Mg6AuGa5 [Cmmm] was studied in r2SCAN, where its interband ε2 (0.5 eV) equals 126, its interband ε2 (0.75 eV) equals 65, its interband ε2 (1 eV) equals 27, its interband ε2 (1.25 eV) equals 13, its interband ε2 (1.5 eV) equals 7.5 and its interband ε2 (2 eV) equals 3.8.
Within r²SCAN with HSE06 band edges, the Ni_{i} defect in Ni2Sc2O7 [Fd-3m] (remark: further charges may be stable) is found to have a zero phonon line (electron capture at charge +3) of 1.34 eV, a relaxation energy (electron capture at charge +3) of 0.30 eV, a mean phonon energy (electron capture at charge +3) of 57 meV, an emission peak if radiative (electron capture at charge +3) of 1.04 eV and an emission width at 300 K (electron capture at charge +3) of 0.34 eV.
RaLa2PtO5 [P4/mbm] was studied in r2SCAN, where its energy above hull equals 0.0 meV/atom, its cohesive energy equals 6.12 eV/atom, its density equals 8.96 g/cm³ and its formation energy with spin-orbit coupling equals -2.872 eV/atom.
Within r²SCAN+SOC, p-type carriers in CsCeCuS3 [Cmcm] (remark: The undoped crystal's own electrons and holes change the coefficient by 10 μV/K or more up to 10¹⁸ per cm³ at 600 K and up to 10¹⁹ at 900 K, and the second set's often at heavier doping and lower temperature too. Those values hang on the gap, and on giving electrons and holes the same relaxation time. r2SCAN usually makes a gap too narrow) is found to have a Seebeck coefficient at 900 K (doping 1e+18 per cm³) of 440 μV/K, a Seebeck coefficient at 900 K (doping 1e+19 per cm³) of 446 μV/K, a Seebeck coefficient at 900 K (doping 1e+20 per cm³) of 376 μV/K and a Seebeck coefficient at 900 K (doping 1e+21 per cm³) of 196 μV/K.
Within r²SCAN with HSE06 band edges, the V_{O} defect in Ba3GeO5 [I4/mcm] (site 4c at 0 0 0) (remark: further charges may be stable; The perfect crystal gains by a distortion that a defect or a carrier set off in another calculation, so it is probably unstable at 0 K, and these numbers are for the undistorted form) is found to have an emission width at 300 K (hole capture at charge +1) of 0.52 eV.
NaCu2NbS4 [Ama2] was studied in HSE06 with spin-orbit coupling, where its spin splitting at the conduction edge in HSE06 equals 0.000 meV, its band gap with spin-orbit coupling in HSE06 equals 2.70 eV, its spin splitting at the valence edge in HSE06 equals 0.000 meV, its linear coefficient of the valence edge's spin splitting in HSE06 equals 0.01 eV Å, its excess of the least direct gap over the band gap with spin-orbit coupling in HSE06 equals 0.02 eV and its valley splitting of the valence edge in HSE06 equals 0.000 meV.
Within r2SCAN, VCrC [Fdd2] is found to have a shear modulus of 136 GPa, a Young's modulus of 328 GPa, a Poisson ratio of 0.21, a density of 6.12 g/cm³, a hydrostatic bulk modulus of 185 GPa and a universal anisotropy index of 0.13.
MgPt2Ni [Cmmm] was studied in r2SCAN, where its lowest optical phonon at the zone centre (negative if imaginary) equals 66.40 cm⁻¹.
Na3CuF7 [Cm] was studied in HSE06, where its calculated band gap equals 1.73 eV.
Ni2Pd4Ge3 [Amm2] (-2% biaxial strain in the (001) plane) was studied in SG4, where its calculated band gap equals 0.00 eV.
TiBe12 [I4/mmm] was studied in OFR2, where its magnetic moment equals 0.00 μB/atom.
Fm-3m ZrO2(110) on F-43m GaAs(110) was studied in r²SCAN+rVV10, where its work of separation equals 0.71 J/m², its shortest distance across equals 1.84 Å and its interface dipole equals -0.50 eV.
Within r²SCAN+rVV10, W2MoSe4S2 [P3m1] (remark: has imaginary modes) is found to have a most imaginary phonon frequency of -9 cm-1 and a highest phonon frequency of 426 cm-1.
Within r2SCAN, ScMn4P2 [P4_2/mnm] is found to have a largest spin moment within a sphere of 2.71 μB, a mean spin splitting in the top 1 eV of filled states of 0.068 eV, a mean spin splitting in the bottom 1 eV of empty states of 0.062 eV and a best other order less best altermagnet of 31 meV per magnetic atom.
La5Pb3C [P6_3/mcm] was studied in r2SCAN, where its band centre from the Fermi level (filled shells, Pb 6p) equals -1.36 eV, its electrons per atom (filled shells, C 2p) equals 3.1 and its band centre from the Fermi level (filled shells, C 2p) equals -1.53 eV.
Within r2SCAN, O3-NaTiO2 is found to have a volume of 10.4 Å³/atom.